With Boltzmann equation in the hybrid HSE06, with Ba's mass set to 40, we obtain for double perovskite barium nickel tungstate (temperature: 300, mass of: Ba, mass: 40.0) a mean width of the phonons, as a share of their frequency, at 300 K by the Boltzmann equation in HSE06, with one element's mass changed of 1.34 %, a share of the lattice thermal conductivity that is tunnelling between modes at 300 K by the Boltzmann equation in HSE06, with one element's mass changed of 5.48 %, a share of the heat-carrying phonons' scattering that is by four-phonon collisions at 300 K by the Boltzmann equation in HSE06, with one element's mass changed of 9.1 % and a free path beyond which half of the heat is carried at 300 K by the Boltzmann equation in HSE06, with one element's mass changed of 20.7 nm.